Computed values

Tl2In (Cmmm, orthorhombic) | Meep, on r2SCAN | wire-grid polarization extinction ratio (PER) at 365 nm: 21.9 dB | wire grid polariser transmission at 365 nm: 75 %